Formula & Functional & Unit-cell volume (Z = 4) [Å³] \\
\hline
spodumene (LiAlSi$_2$O$_6$) & AM05 & 395.2 \\